Calculated properties

| crystal | space group | functional | result | experimental value |
|---|---|---|---|---|
| orthorhombic Tm₆Ni₂Ga | Immm | DFT (r2SCAN) | average interband ε2 from 800 to 2500 nm 38.9; spectrally averaged (700–1350 nm) volume-normalised absorption of a small nanosphere in water 4.9 μm² per μm³; spectrally averaged (400–700 nm) volume-normalised absorption of a small nanosphere in water 17.8 μm² per μm³ | - |
| rhombohedral trinickel disulphide | - | DFT (r2SCAN) | mass density 6.07 g/cm³; E_hull (compound itself excluded from the hull) -43 meV per atom; cohesive energy Ec 4.41 eV atom⁻¹; D(EF) 0.40 per eV per atom | density 5.867 g/cm³ (heazlewoodite, at STP), cohesive energy 4.3 eV per atom |